Simulation summary

Pb2In(PO4)(P2O7) (P21/c) by r²SCAN => energy above the ground-state hull 0.0 meV/atom, energy of cohesion 5.10 eV/atom, ρ_calc 5.71 g/cm^3, formation enthalpy with spin-orbit coupling -2.151 eV/atom